DFT results

With r2SCAN meta-GGA, we obtain for a (010) slab of Mn4GaAl3 (Pmmm) (terminated by Mn2Al2 over Mn2GaAl and, on the other side, terminated by Mn2GaAl over Mn2Al2) an avg. surface energy γs of 1.68 J m⁻² and a directionally averaged mean tensile surface stress f of 1.1 N/m. With r2SCAN+U+rVV10, we obtain for USb2O6 (C2/m) an E_exfol of 35.7 meV Å⁻² and an exfoliation energy E_exf (dispersion term omitted) of 17.51 meV Å⁻². With r2SCAN meta-GGA, we obtain for TaMnRu2 (Fm-3m) a Drude plasma frequency of 3.89 eV, an RMS Fermi velocity of 3.17 ×10⁵ m/s and a ρ0 × λ of 11.9 ×10⁻¹⁶ Ω m². Calculations on LaAu2As2 (Cmcm) with r2SCAN meta-GGA yield a Drude plasma frequency of 4.28 eV, an RMS Fermi velocity of 7.07 ×10⁵ m/s, a ρ0 × λ of 21.3 ×10⁻¹⁶ Ω m², a lowest Drude plasma frequency of 1.85 eV, a ħω_p (max) of 5.33 eV and a resistivity × MFP along the best axis of 14.9 ×10⁻¹⁶ Ω m².